Task: estimate the PBEsol result for TiFe2Sn [P4/mmm].
Answer: unit cell volume 53.28 Å³, number of atoms in the cell 4 and volume per atom 13.32 Å³

Task: estimate the r2SCAN result for TbRu2B2 [I4/mmm].
Answer: cell volume V (10 atoms) 147.5 Å³ and volume per atom 14.75 Å³

Q: What does r2SCAN+U give for NiPO4 [Cmcm]?
A: The unit cell volume (24 atoms) is 252.7 Å³.

Q: What does LAK give for LiMg2Zn [Fm-3m]?
A: The volume of the unit cell is 290.1 Å³, the number of formula units Z is 4 and the volume per atom is 18.13 Å³.